Computed values

1. Sn<sub>6</sub>S<sub>3</sub>TeSe<sub>2</sub> [Cm, No. 8]: PBEsol volume of the conventional unit cell (Z = 2) 615.7 Å³, volume per atom 25.65 Å³
2. ordered VTe<sub>0.75</sub>Se<sub>1.25</sub> [Pm, No. 6]: PBEsol conventional cell volume 237.3 Å³, number of atoms in the cell 12, volume per atom 19.78 Å³
3. ZrTa<sub>2</sub>N<sub>2</sub> [R-3m, No. 166]: PBEsol volume of the unit cell (hexagonal axes, Z = 3) 189.1 Å³
4. Rb<sub>2</sub>CdCl<sub>2</sub>Br<sub>2</sub> [I4/mmm, No. 139]: HSE06 unit cell volume 477.9 Å³, number of atoms in the cell 14
5. Ti3CS3 [P21/m]: r2SCAN unit cell volume 213.5 Å³, number of atoms in the cell 14, volume per atom 15.25 Å³
6. GdPd<sub>4</sub>In [F-43m, No. 216]: r2SCAN unit cell volume (24 atoms) 434.7 Å³, volume per atom 18.11 Å³
7. Zn<sub>2</sub>(OH)<sub>4</sub>·5H<sub>2</sub>O [P1, No. 1]: r2SCAN+rVV10 cell volume V 200.0 Å³, number of atoms in the cell 25
8. TiVO<sub>4</sub> [I-4m2, No. 119]: PBEsol cell volume 132.3 Å³, number of atoms in the cell 12